formula & space group & method & remark & formation energy referenced to the Fm-3m phases of PbS and HgS [meV/atom] \\
\hline
Hg3PbS4 & Pm-3m & DFT (PBE) & doubtful: it includes the strain energy of another functional's geometry & 10.22 \\